1. BaFeSi4O10 (space group P4/ncc): r2SCAN+U Bader partial charge averaged over Ba sites 1.69 e, Bader partial charge averaged over Fe sites 1.47 e, Bader partial charge averaged over Si sites 3.35 e, Bader partial charge averaged over O sites -1.66 e
2. ScSO₄Cl (space group P4/nmm, no. 129): r2SCAN Bader partial charge averaged over Sc sites 2.18 e, Bader partial charge averaged over S sites 4.16 e, Bader partial charge averaged over Cl sites -0.69 e, Bader partial charge averaged over O sites -1.41 e
3. potassium zirconium fluoride (KZr₂F₈) (space group C2/m, no. 12): r2SCAN Bader partial charge averaged over K sites 0.91 e, Bader partial charge averaged over Zr sites 2.64 e, Bader partial charge averaged over F sites -0.77 e
4. zirconium nitride (Zr₆N₅) (space group C2/m, no. 12): r2SCAN Bader partial charge averaged over Zr sites 1.65 e, Bader partial charge averaged over N sites -1.98 e